DFT results

Calculations on CaHfN2 [P4/nmm] with PBEsol (remark: doubtful) yield an electron effective mass of 0.32 m_e. Calculations on Cd3Mg2S4Se [R3m] with mBJ yield an electron effective mass of 0.29 m_e. With HSE12, we obtain for Ag2 Ge1 Hg1 Te4 [I-42m, no. 121] an electron effective mass of 0.06 m_e. Calculations on Bi1 F6 Tl1 [P-31c, no. 163] with r²SCAN yield an electron effective mass of 0.95 m_e. Calculations on Cr2 Mo1 O6 Y1 [R3, no. 146] with r²SCAN+U yield an electron effective mass of 1.80 m_e. Calculations on Cd1 H6 Ir1 Rb1 [F-43m, no. 216] with PBEsol yield an electron effective mass of 0.89 m_e. Calculations on La1 Li3 Se6 Y2 [C2/m, no. 12] with r²SCAN yield an electron effective mass of 0.51 m_e. With r²SCAN+D3(BJ), we obtain for F4 Xe1 [I4/m, no. 87] an electron effective mass of 2.04 m_e. Calculations on BaPbSe2 [P63/mmc] with PBEsol yield an electron effective mass of 0.22 m_e. With r²SCAN+U, we obtain for V4O3F9 [P1] an electron effective mass of 11.00 m_e. Calculations on Ca1 O6 Sr1 Ti2 [Cmcm, no. 63] with r²SCAN yield an electron effective mass of 0.78 m_e. Calculations on Ag1 Cs1 S1 [Cmcm, no. 63] with r²SCAN+rVV10 yield an electron effective mass of 0.41 m_e. With r²SCAN+D3(BJ), we obtain for S1 Sc2 Te2 [Cm, no. 8] (remark: doubtful: the gap is so narrow that the bands may be inverted) an electron effective mass of 0.60 m_e. Calculations on NaGdAs2O7 [C2] with r²SCAN yield an electron effective mass of 0.51 m_e. Calculations on Nb2 Ni1 O6 [C2/m, no. 12] with MVS (remark: doubtful) yield an electron effective mass of 6.10 m_e. Calculations on Au1 Cs1 H2 [R-3m, no. 166] with TASK yield an electron effective mass of 0.61 m_e.